Formula	Space group	System	Theory	Remark	Result
NaInAs	C2/m	-	hybrid DFT (HSE06)	-	theoretical minimum direct band gap 0.93 eV; theoretical electronic band gap Eg with SOC included 0.73 eV
calcium diantimonide (CaSb₂)	P2₁/m	-	r²SCAN+rVV10	-	Ca-site Vzz 0.97 ×10²¹ V/m²; ηQ(Ca) 0.16; absolute value of the nuclear quadrupole coupling constant of calcium 0.953 MHz; Ca NQR frequency ν_NQR (highest line) 0.204 MHz
NbCoAl2	P4/mmm	-	DFT (r2SCAN)	-	Nb 4d projected DOS at the Fermi level (states/eV per Nb atom) 0.79; Co 3d projected DOS at the Fermi level (states/eV per Co atom) 0.42; Al 3p projected DOS at the Fermi level (states/eV per Al atom) 0.12
tetragonal NbPd₃(112)/β-KBiS₂(10-14)	-	-	r²SCAN+rVV10	-	minimum distance across the interface d_min 2.34 Å
V₆NiAu	Pm-3	-	DFT (r2SCAN)	-	incompressibility 176 GPa
Sr₂CaAu₆	P6/mmm	-	DFT (r2SCAN)	-	cell volume per atom 24.5 Å^3/atom
MnZr(BO₃)₂	R-3	-	r²SCAN+U	-	elastic modulus c15 6.7 GPa
iron diarsenide (FeAs₂)	Pnnm	Si dopant on an As site	r²SCAN with HSE06 band edges	further charges may be stable	number of unpaired electrons in the +2 charge state 1; number of unpaired electrons in the -1 charge state 0.00
lutetium oxyiodide (LuOI)	P4/nmm	-	r²SCAN+rVV10	-	in-plane (ab) hole effective mass 0.46 m₀; hole effective mass along the c axis 4.6 m₀
monoclinic barium orthotitanate	-	electrons	r²SCAN + SOC	-	highest power factor normalised by the relaxation time at 300 K with a Seebeck coefficient of magnitude no less than 100 microvolts per K 7.4 ×10¹⁰ W/(m K² s)
TlGaF₆	R-3	-	WC	doubtful	directional harmonic mean hole mass ⟨1/mh*⟩⁻¹ 2.755 m₀
C₄H₅N₃I₂	P-1	-	r²SCAN+rVV10	-	elastic modulus c45 -0.4 GPa; elastic modulus c46 0.0 GPa; elastic modulus c56 0.1 GPa
BaAs₂P	C2/m	-	r²SCAN+rVV10 and r²SCAN	-	ν of the strongest IR band 103 cm^-1; integrated molar absorption coefficient of the strongest IR band 111 km/mol; total IR intensity 392 km/mol; highest polar LO phonon frequency 339 cm^-1
Hf₂Co₄P₃	P-62m	-	DFT (r2SCAN)	-	volume magnetization μ0M 0.054 T; DOS spin polarization at EF 87 %
Mg₂VN₃	Cmc2₁	Ni dopant on a Mg site	r²SCAN with HSE06 band edges	further charges may be stable	PL FWHM (300 K, electron capture, initial charge +1) 0.45 eV
Mg₈Al₈SbO₈N₇	P1	-	DFT (r2SCAN)	-	cell volume per atom 11.9 Å^3/atom
LaScNi₂Sn₂	P-3m1	at 2 GPa	DFT (r2SCAN)	-	relative change in volume ΔV/V0 -2.101 %
LaSc₂Rh₉	C2/m	(100) surface, 4.2 Å film	vdW-DF3-opt2	doubtful: it includes the strain energy of another functional's geometry	γ_surf 2.15 J m-2
La₈CuZn₂	C2/m	-	DFT (r2SCAN)	-	CIE 1976 lightness 87; CIELAB a* -2; CIELAB b* 2; chroma in the CIE L*a*b* colour space 3
Y2Pt3RhAl2	P3m1	-	DFT (PBEsol)	-	density of electronic states g(E) within roughly 0.2 eV on either side of the Fermi level 0.484 states/eV per atom; G_VRH 49.51 GPa; Young's modulus E in the Hill approximation 132.8 GPa; elastic stiffness constant C11 213.8 GPa; elastic stiffness constant C12 127.8 GPa; elastic stiffness constant C13 97.15 GPa
K₂LaUTe₄	P2/m	-	r²SCAN+rVV10	-	effective mass of electrons 0.52 m₀
Ca₃Zn₂Al₉	Immm	-	DFT (r2SCAN)	-	cell volume per atom 19.7 Å^3/atom
Ag₂InAlO₄	P-3m1	vacant O site, site 2d at 1/3 2/3 0.09	hybrid DFT (HSE06)	further charges may be stable	(2+/+) CTL above the VBM 0.31 eV; (2+/+) CTL below the CBM 1.73 eV; (+/0) CTL above the VBM 0.77 eV; (+/0) CTL below the CBM 1.28 eV
Mg₅AgAu₂In₂	P4/mbm	-	DFT (r2SCAN)	-	reflectivity at 450 nm 84 %; reflectivity at 550 nm 85 %; reflectivity at 633 nm 86 %; reflectivity at 650 nm 86 %
MnRhSn	P6₃/mmc	-	r²SCAN + SOC	-	mL(Rh) with spins along the c direction 0.008 μ_B; rhodium orbital moment m_orb for S ∥ a 0.011 μ_B
BaLaPd4Sn2	P-6m2	-	DFT (r2SCAN)	-	modulus of rigidity (G) 26.2 GPa; Young's modulus of elasticity 69.4 GPa; Poisson's ratio ν 0.33; mass density 8.05 g/cm^3; bulk modulus 63.1 GPa; universal anisotropy factor AU 0.60
Rb₄P₂₁I	Cmcm	(110) surface, top layer half a plane of P, then I, from the bulk band edges	hybrid DFT (HSE06)	-	E_vac − E_CBM 3.22 eV
Sc₃Mg₂Ni₂	Cmmm	-	DFT (r2SCAN)	-	resistivity × MFP, worst axis 34.7 ×10⁻¹⁶ Ω m²
Cd3ZnHg2O6	C2/c	-	DFT (PBEsol)	-	total energy minus that of the C2/m configuration in which 67% of pairs are unlike 1.099 meV/atom
NbFe₄Ga	F-43m	-	DFT (r2SCAN)	-	reflectivity at 450 nm 54 %; reflectivity at 550 nm 58 %; reflectivity at 633 nm 54 %; reflectivity at 650 nm 55 %
Sc(TeO₃)F	Pnna	-	DFT (r2SCAN)	-	density of states effective mass for electrons 1.8 m₀; effective density of states in the conduction band at 300 K 5.8e+19 cm⁻³; energy offset of the second conduction band from the first 0.00 eV; effective mass of holes 2.5 m₀; valence band DOS mass 3.8 m₀; effective DOS Nv (T = 300 K) 1.8e+20 cm⁻³
AgRu(SO₄)₂	C2/m	-	DFT (r2SCAN)	-	elastic modulus c11 94.9 GPa; elastic modulus c12 40.4 GPa; elastic modulus c13 27.9 GPa; elastic modulus c22 179 GPa; elastic modulus c23 56.0 GPa; elastic modulus c33 76.3 GPa